crystal & symmetry & theory & result \\
\hline
IrWSe5 & P-1 & r²SCAN+rVV10 & volume of the conventional unit cell (56 atoms) 1172 Å³ \\
La$_{2}$AgAu$_{6}$ & P$\bar{3}$m1 & r²SCAN & cell volume 200.4 Å³; number of formula units Z 1 \\
W$_{2}$MoS$_{4}$Se$_{2}$ & P$\bar{6}$m2 & r²SCAN+D3(BJ) & cell volume 173.8 Å³; number of atoms in the cell 9 \\
ZrSnBr$_{8}$ & P2 & HSE06+D3 & unit-cell volume 347.9 Å³; number of atoms in the cell 10 \\
Li$_{3}$YSb$_{2}$ & P$\bar{3}$m1 & GGA-PBE & cell volume V 127.9 Å³; number of atoms in the cell 6 \\
P & R-3m & rVV10 & conventional cell volume (hexagonal axes, 24 atoms) 613.8 Å³; volume per atom 25.57 Å³ \\
CTiO4 & Pmn21 & SevenNet-l3i5 (machine-learned potential) & unit cell volume (12 atoms) 163.6 Å³ \\
NiAu$_{2}$GeO$_{4}$ & P2/c & r²SCAN+U & unit cell volume (Z = 2) 190.6 Å³ \\
C$_{3}$H$_{8}$CuN$_{2}$O$_{4}$ & P2$_{1}$/c & r²SCAN+rVV10 & volume of the unit cell 608.4 Å³; number of atoms in the cell 72; volume per atom 8.450 Å³ \\
Sr$_{3}$LuBi$_{3}$ & R3c & r²SCAN+rVV10 & unit cell volume (hexagonal axes) 1438 Å³; number of atoms in the cell 42; volume per atom 34.25 Å³ \\
NaBiO$_{2}$ & P4mm & PBE+D3(BJ) & unit cell volume 60.66 Å³; number of formula units Z 1 \\
CdZnSe$_{2}$ & R3m & AM05 & unit cell volume (hexagonal axes) 612.9 Å³; number of formula units Z 6; volume per atom 25.54 Å³ \\
LaYBiSc$_{3}$O$_{9}$ & Cm & GGA-PBEsol & unit cell volume (30 atoms) 391.3 Å³ \\
YCuAl & C2/m & r²SCAN & unit cell volume (Z = 4) 231.5 Å³; volume per atom 19.29 Å³ \\
Fe$_{2}$CoPd & P4/mmm & GGA-PBE & unit cell volume 50.73 Å³; number of formula units Z 1 \\
RhTe$_{2}$ & Pnnm & GGA-PBE & volume of the conventional unit cell 150.7 Å³; number of atoms in the cell 6; volume per atom 25.11 Å³ \\
C$_{6}$H$_{10}$O$_{6}$ & C2 & r²SCAN+rVV10 & conventional cell volume 378.0 Å³; number of atoms in the cell 44; volume per atom 8.590 Å³ \\
BeCu2SnS4 & I-4 & LDA & unit cell volume (16 atoms) 280.0 Å³ \\
MgZn$_{2}$O$_{3}$ & R3m & r²SCAN & cell volume V (hexagonal axes, Z = 3) 212.6 Å³ \\
BaSiF$_{6}$ & Fm$\bar{3}$m & HSE & conventional cell volume 629.2 Å³; number of atoms in the cell 32; volume per atom 19.66 Å³ \\
Mg$_{3}$HgSTe$_{3}$ & P3m1 & GGA-PBE & volume of the unit cell 256.0 Å³; number of formula units Z 1 \\
Zn$_{6}$S$_{5}$Se & C2/m & PET-MAD-S 1.6 (machine-learned potential) & unit cell volume (Z = 2) 398.8 Å³ \\
Sr2RhMnN & P4/mmm & MS0 & unit cell volume 113.5 Å³; number of formula units Z 1; volume per atom 22.71 Å³ \\
Hf$_{2}$ZrS$_{2}$Te$_{2}$Se$_{2}$ & C2/m & rVV10 & volume of the conventional unit cell (18 atoms) 481.5 Å³ \\